- ScIrSi (space group Pnma): r2SCAN meta-GGA interband ε2 at 3 eV 13, interband ε2 at 5 eV 10
- ZnIn2Te2Se2 (space group P1), at 300 K: r2SCAN+rVV10 median mean free path of heat carriers 79 nm, median group speed of heat-conducting phonon modes 1.7 km s⁻¹, median lifetime of heat-carrying phonons 40 ps
- KAgAu2F8 (space group I-4): r2SCAN meta-GGA formation energy relative to the convex hull 47 meV atom⁻¹, cohesion energy 3.05 eV/atom, ρ 6.36 g cm⁻³, formation energy with SOC -1.599 eV/atom
- wurtzite GaN (space group P63mc), Al on Ga's site next to Li on Ga's site: HSE06 hybrid DFT (remark: another spin is within 0.1 eV) spin magnetic moment in the +1 charge state 3 μB
- Rh₄IrAl₅ (space group P4/mmm): r2SCAN meta-GGA rhodium 4d density of states at the Fermi energy per eV per rhodium atom 0.31, iridium 5d density of states at the Fermi energy per eV per iridium atom 0.21, aluminum 3p density of states at the Fermi energy per eV per aluminum atom 0.12
- ordered Al₀.₅Ga₁.₅Te₅ (space group P1): rVV10 (remark: doubtful: it relaxed to a cell whose proportions differ from the given one's by over 8%) electron effective mass 0.44 m_e
- Pt2Sn (space group P63/mmc): r2SCAN meta-GGA DOS within ~0.2 eV of EF 0.405 states/eV per atom
- Tl₃MnCl₅ (space group I4/mcm): mTASK net magnetic moment μ 0.56 μB per atom
- LuH2O2Cl (space group Pnma), S substituting for Cl, 1 in 8: HSE06 hybrid DFT substitution energy E_sub 2.89 eV
- Ba₄Sr₈Ca (space group R3̄m), (0001) slab, Ba-terminated, with Sr, Sr, Sr, Ba and Sr beneath: r2SCAN meta-GGA vacuum work function 2.22 eV
- Cs2Ni3F8 (space group C2/m): r2SCAN+U μ0M 0.10 T
- interface between Cr(110) and YAlO₃(100): r2SCAN+rVV10 (remark: this method failed a lab check: a work of adhesion's change between two substrates) interfacial cleavage energy 2.09 J/m2, work of adhesion (capped at twice the metal surface energy) 2.09 J/m2, wetting angle θ 110 °